Calculations on TlTaPS5 (space group C2/m, no. 12) with r²SCAN+rVV10 yield a mean energy of the filled sulfur 3p states measured from the valence band edge of -3.49 eV.
With r²SCAN+rVV10, we obtain for TlAgBeBr4 (space group P21/m, no. 11) a mean energy of the filled bromine 4p states measured from the valence band edge of -2.06 eV.